DFT results

When α-SrAl2O4 is calculated with hybrid DFT (HSE06), the formation energy is -3.17 eV/atom. As measured, it has a formation enthalpy of -2338.9 kJ/mol (α, 298 K).